formula  symmetry  functional  result
Mg1 Rh2 Ti1  Fm-3m, cubic  isotropic Eliashberg theory in PBEsol  isotropic Migdal–Eliashberg critical temperature 0.0 K
ScWIr2B2  P-62m  r2SCAN  atomic volume 12.3 Å³/atom